- orthorhombic Ta3N5 (Cmcm), O_N, Wyckoff position 8f (0, 0.05, 0.12), chemical potentials set by the host's decomposition products: r2SCAN with HSE06 band edges (remark: further charges may be stable) formation energy (EF = Eg/2) -0.76 eV
- InSbO4 (P21/c), F on O's site, site 4e at 0.17 0.17 0.37, in the growth that favours it most: r2SCAN with HSE06 band edges formation energy (EF = Eg/2) -0.93 eV
- YOF (Pnma), S on F's site, in the growth that favours it most: r2SCAN with HSE06 band edges (remark: further charges may be stable) formation energy (EF = Eg/2) 1.26 eV
- Cu3TaTe4 (P-43m), Ta on Cu's site, in the growth that favours it most: r2SCAN+rVV10 with HSE06 band edges formation energy (EF = Eg/2) 2.15 eV
- hawleyite (CdS), Li_Cd, at the chemical potential limit most favorable to the defect: r2SCAN with HSE06 band edges (remark: further charges may be stable) formation energy (EF = Eg/2) 0.44 eV
- triclinic C20H10BF2N3S4 (P-1), O_F, Wyckoff position 2i (0.4, 0.78, 0.13), chemical potentials set by the decomposition products: r2SCAN+rVV10 with HSE06 band edges formation energy (EF = Eg/2) 1.93 eV
- 10H-SiC (P3m1), B on C's site, site 1a at 0 0 0.48, in the growth that favours it most: r2SCAN with HSE06 band edges formation energy (EF = Eg/2) 1.57 eV
- rhombohedral TlCd(NO2)3 (R3), C_O, Wyckoff site 9b, x = 0.0, y = 0.77, z = 0.29, at equilibrium with the host's decomposition phases: r2SCAN with HSE06 band edges (remark: further charges may be stable) formation energy (EF = Eg/2) 6.68 eV
- orthorhombic Na2Mg2NiH6 (Pnma), V_Na, 4c site (0.33, 0.25, 0.56), in equilibrium with the host's decomposition products: r2SCAN with HSE06 band edges formation energy (EF = Eg/2) 0.53 eV
- rhombohedral BiAlO3, Si_Al, at the chemical potential limit most favorable to the defect: r2SCAN with HSE06 band edges (remark: further charges may be stable) formation energy (EF = Eg/2) 1.44 eV
- A-type Y2O3 (P-3m1), interstitial H, in the growth that favours it most: r2SCAN with HSE06 band edges formation energy (EF = Eg/2) 1.53 eV
- trigonal Ba3MgTa2O9 (P-3m1), Al_Mg, at the chemical potential limit most favorable to the defect: r2SCAN with HSE06 band edges (remark: further charges may be stable) formation energy (EF = Eg/2) -1.48 eV
- anorpiment (As2S3) (P-1), Se on As's site, site 2i at 0.06 0.14 0.33, in the growth that favours it most: r2SCAN+rVV10 with HSE06 band edges formation energy (EF = Eg/2) 1.23 eV
- orthorhombic ZnSb, Sn_Sb, at the chemical potential limit most favorable to the defect: r2SCAN with HSE06 band edges formation energy (EF = Eg/2) 0.31 eV
- trigonal LiCaYBr6 (P-31c), V_Li, at the chemical potential limit most favorable to the defect: r2SCAN+rVV10 with HSE06 band edges (remark: further charges may be stable) formation energy (EF = Eg/2) 0.27 eV
- Bi2MgO6 (P42/mnm), interstitial O, in equilibrium with the phases into which the crystal would decompose: r2SCAN with HSE06 band edges formation energy (EF = Eg/2) 1.13 eV